Formula, Symmetry, Functional, Drude plasma frequency [eV], RMS Fermi velocity [×10⁵ m/s], Product of resistivity and mean free path [×10⁻¹⁶ Ω m²], Plasma frequency along the direction where it is lowest [eV], Drude plasma energy (maximum over directions) [eV], Best-axis ρλ [×10⁻¹⁶ Ω m²]
orthorhombic ScZr2, Cmcm, r²SCAN, 3.06, 3.24, 18.3, 3.00, 3.13, 17.9
Zr4NiC3, P63/mmc, r²SCAN, 2.50, 3.96, 32.9, 1.94, 2.73, 26.7
La3Zn2In, P4/mmm, r²SCAN, 3.54, 3.97, 19.1, 3.41, 3.79, 18.4
monoclinic Ge4Pd2Y3, C2/m, r²SCAN, 3.09, 4.81, 25.8, 2.01, 3.72, 18.7